Ti5Co4Ir (space group #123)
functional: r2SCAN
states at the Fermi level: 0.53 per eV per atom

Ca2MgSn2 (space group #127)
functional: r2SCAN
states at the Fermi level: 0.33 per eV per atom

KCuHfTeSe2 (space group #11)
functional: r²SCAN+rVV10
states at the Fermi level: 0.071 per eV per atom

Cs2MgZn3F12 (space group #166)
functional: r2SCAN
states at the Fermi level: 0.27 per eV per atom

Hf2NbZn2 (space group C2/m)
functional: r2SCAN
states at the Fermi level: 0.68 per eV per atom

LaCuZn (space group C2/m)
functional: r2SCAN
states at the Fermi level: 0.54 per eV per atom

YbSnF6 (space group #148)
functional: r2SCAN
states at the Fermi level: 0.47 per eV per atom

NiAu2Zn5 (space group #139)
functional: r2SCAN
states at the Fermi level: 0.24 per eV per atom

Y2ZnBi4 (space group #115)
functional: r²SCAN+rVV10
states at the Fermi level: 0.26 per eV per atom

Ba2Pd (space group Pnnm)
functional: r2SCAN
states at the Fermi level: 0.33 per eV per atom

CaRhIrSi2 (space group I-4m2)
functional: r2SCAN
states at the Fermi level: 0.26 per eV per atom

TiTa2S6 (space group #12)
functional: r²SCAN+rVV10
states at the Fermi level: 0.41 per eV per atom